First-principles data

- SrSnO$_3$ (Imma, #74), under biaxial strain of +2% in the (100) plane, other dimensions fixed: HSE average nearest-neighbor distance 2.176 Å, shortest O–X distance (X in the first shell) 2.074 Å, longest center-to-vertex distance in the O coordination polyhedron 2.095 Å
- In$_4$SnO$_8$ (C2/m, #12), uniaxial strain ∥ [001]: -2.4%, transverse dimensions constant: r²SCAN average nearest-neighbor distance 2.039 Å, shortest Sn–X distance (X in the first shell) 1.993 Å, longest center-to-vertex distance in the Sn coordination polyhedron 2.125 Å
- RuNiAgAl$_2$ (I4mm, #107), under biaxial strain of +2.25% in the (001) plane, other dimensions fixed: r²SCAN average nearest-neighbor distance 2.577 Å, shortest Ru–X distance (X in the first shell) 2.541 Å, longest center-to-vertex distance in the Ru coordination polyhedron 3.120 Å
- ordered In$_{0.5}$Ga$_{0.5}$S (R3m, #160), under biaxial strain of -3% in the (0001) plane, other dimensions fixed: r2SCAN+D3(BJ) average nearest-neighbor distance 2.397 Å, shortest Ga–X distance (X in the first shell) 2.330 Å, longest center-to-vertex distance in the Ga coordination polyhedron 2.603 Å
- PdSeO$_4$ (C2/c, #15), lattice fixed to that of PdSO$_4$: GGA-PBEsol average nearest-neighbor distance 1.736 Å, ⟨d$_{NN}$⟩ (Se site, 4-fold coordination) 1.687 Å
- MgNb$_2$Ni$_3$ (P4/mmm, #123), under biaxial strain of +1.6% in the (001) plane, other dimensions fixed: r²SCAN average nearest-neighbor distance 2.685 Å, shortest Ni–X distance (X in the first shell) 2.678 Å, longest center-to-vertex distance in the Ni coordination polyhedron 2.810 Å
- Ga$_5$NAs$_4$ (Imm2, #44), (100) slab, t$_{film}$ = 3.8 Å: r²SCAN average nearest-neighbor distance 2.179 Å, slab thickness between the outermost nuclei 3.157 Å, minimum nearest-neighbour distance 1.851 Å
- red lead (Pb$_3$O$_4$), under biaxial strain of +2% in the (100) plane, other dimensions fixed: r²SCAN average nearest-neighbor distance 2.206 Å, shortest Pb–X distance (X in the first shell) 2.163 Å, longest center-to-vertex distance in the Pb coordination polyhedron 2.356 Å
- InAl3N2P2 (Cm), on the lattice of InAl3N2As2: r²SCAN average nearest-neighbor distance 2.133 Å, ⟨d$_{NN}$⟩ (P site, 4-fold coordination) 2.385 Å
- Hf$_3$InN (Pm-3m, #221), lattice fixed to that of Ti$_3$InN: r²SCAN average nearest-neighbor distance 2.264 Å, ⟨d$_{NN}$⟩ (Hf site, 2-fold coordination) 2.091 Å
- V$_4$NiGa (Cmmm, #65), (100) slab, t$_{film}$ = 9.8 Å: r²SCAN average nearest-neighbor distance 2.470 Å, slab thickness between the outermost nuclei 7.779 Å, minimum nearest-neighbour distance 2.440 Å
- Cr$_2$TaMoC$_4$ (Pmm2, #25), uniaxial strain ∥ [010]: +1.5%, transverse dimensions constant: r²SCAN average nearest-neighbor distance 2.102 Å, shortest Ta–X distance (X in the first shell) 2.229 Å, longest center-to-vertex distance in the Ta coordination polyhedron 2.255 Å
- CoPt$_3$Ni$_2$ (C2/m, #12), (010) slab, t$_{film}$ = 8.0 Å: GGA-PBEsol average nearest-neighbor distance 2.491 Å, slab thickness between the outermost nuclei 6.540 Å, minimum nearest-neighbour distance 2.411 Å
- NbMo$_2$ (P-3m1, #164), (10-10) slab, t$_{film}$ = 3.9 Å: r²SCAN average nearest-neighbor distance 2.493 Å, slab thickness between the outermost nuclei 2.429 Å, minimum nearest-neighbour distance 2.386 Å
- Tl$_2$O (R-3m, #166), 2D sheet, layer number N = 1: rev-vdW-DF2 average nearest-neighbor distance 2.551 Å, thickness d from the bottommost to the topmost atom 3.057 Å, lattice constant a 3.538 Å
- Cs$_2$VOF$_5$ (I4mm, #107), (100) slab, t$_{film}$ = 9.3 Å: r²SCAN average nearest-neighbor distance 2.081 Å, slab thickness between the outermost nuclei 8.791 Å, minimum nearest-neighbour distance 1.623 Å